Task: estimate the HSE06 result for rhombohedral Ga5N3As2 in R3m, rhombohedral.
Answer: cell volume V (hexagonal axes) 464.3 Å³ and number of atoms in the cell 30